At the r2SCAN meta-GGA level, CaY3 (No. 187) shows a mean atomic volume of 35 A^3/atom. According to HSE06 hybrid DFT, NiIn2 (No. 225) (+2% (001) biaxial strain) has a wavenumber of the lowest-lying optical phonon at the Brillouin zone centre (negative if imaginary) of 123.9 cm^-1.